Calculated properties

| crystal | space group | system | theory | remark | result |
|---|---|---|---|---|---|
| monoclinic Ca5S4Se | C2/m | +1.5% shear strain between [001] and [010] | HSE | - | mean distance to the nearest neighbour 2.838 Å; shortest distance from Se to its first shell of neighbours 2.908 Å; longest distance from Se to its first shell of neighbours 2.942 Å |
| monoclinic Ag2HgSiSe2Te2 | Pm | -3.6% uniaxial strain along [001], other dimensions held | r²SCAN | - | mean distance to the nearest neighbour 2.475 Å; shortest distance from Si to its first shell of neighbours 2.264 Å; longest distance from Si to its first shell of neighbours 2.538 Å |
| hexagonal PdCu5 | P-62m | on the lattice of PdZn5 | r²SCAN | - | mean distance to the nearest neighbour 2.660 Å; mean distance from the Cu site to its 12 nearest neighbours 2.698 Å |
| rhombohedral GeSn3S7Se | R3m | on the lattice of HfSn3S7Se | r²SCAN | - | mean distance to the nearest neighbour 2.525 Å; mean distance from the Ge site to its 6 nearest neighbours 2.471 Å |
| (010)-oriented monoclinic TaMoN surface | Cm | 5.9 Å film | r²SCAN | - | mean distance to the nearest neighbour 1.999 Å |
| rhombohedral ZrV3O6 | R-3 | on the lattice of ZrNb3O6 | HSE | - | mean distance to the nearest neighbour 2.000 Å; mean distance from the V site to its 5 nearest neighbours 2.048 Å |
| TiV6Mn2 | C2/m | (100) surface, 13.2 Å film | r²SCAN | - | mean distance to the nearest neighbour 2.428 Å; distance between the film's outermost nuclei 11.88 Å; shortest distance between two atoms 2.224 Å |
| tetragonal NiCu | I41/amd | on the lattice of AuCu | r²SCAN | - | mean distance to the nearest neighbour 2.687 Å; mean distance from the Ni site to its 12 nearest neighbours 2.748 Å |
| NbCr2C2 | R-3m | +1.5% uniaxial strain along [1-100] | r²SCAN | doubtful: the cell may not be fully relaxed | mean distance to the nearest neighbour 2.010 Å; shortest distance from Cr to its first shell of neighbours 1.954 Å; longest distance from Cr to its first shell of neighbours 1.957 Å |
| (10-10)-oriented hexagonal ThIrAl surface | P-62m | 6.2 Å film | r²SCAN | - | mean distance to the nearest neighbour 2.694 Å; distance between the film's outermost nuclei 4.904 Å; shortest distance between two atoms 2.567 Å |
| orthorhombic SrSn2Se3 | Immm | +2.4% uniaxial strain along [010], other dimensions held | HSE | - | mean distance to the nearest neighbour 3.046 Å; shortest distance from Se to its first shell of neighbours 3.028 Å; longest distance from Se to its first shell of neighbours 3.125 Å |
| orthorhombic NbIrSi | Imma | on the lattice of NbNiSi | r²SCAN | - | mean distance to the nearest neighbour 2.513 Å; mean distance from the Ir site to its 6 nearest neighbours 2.387 Å |